DFT results

r²SCAN gives YAg₄Al₂ (space group I4/mmm, no. 139) a field gradient Vzz (Y) of -0.42 ×10²¹ V/m², a field gradient's asymmetry (Y) of 0.00, a field gradient Vzz (Ag) of 2.75 ×10²¹ V/m², a field gradient's asymmetry (Ag) of 0.47, a field gradient Vzz (Al) of -0.53 ×10²¹ V/m² and a field gradient's asymmetry (Al) of 0.00.